Computed values

Formula; Space group; Method; Remark; Transverse speed of sound in a polycrystal [km/s]; Elastic Debye temperature [K]
tetragonal W5Rh; P4/mmm; r²SCAN; doubtful; 2.377; 318.1
orthorhombic ordered In0.5Ga0.5Se; Pmn2_1; LDA; -; 2.015; 235.1
Hf2TiRh3Ni2B; Amm2; MACE-MPA-0 (machine-learned potential); -; 2.470; 342.3
tetragonal TaTiNb4Si4; P4/m; PET-OMat-S (machine-learned potential); -; 3.861; 507.7
YAg; Cmcm; HSE06; -; 1.514; 174.3
monoclinic ordered MgAl1.5Ga0.5Te4; C2; MACE-MPA-0+D3(BJ) (machine-learned potential); -; 1.861; 195.2
Sr2YAgSe4; P2/m; PBEsol; -; 2.153; 241.2
orthorhombic Pt2AlGe; Pmc2_1; PBEsol; -; 2.165; 288.5